C16H10CdCl2N10S2 [P-1] / r²SCAN+rVV10 / elastic constant C44 5.4 GPa / elastic constant C55 9.0 GPa / elastic constant C66 8.4 GPa / elastic constant C14 0.0 GPa / elastic constant C15 -2.5 GPa / elastic constant C16 3.7 GPa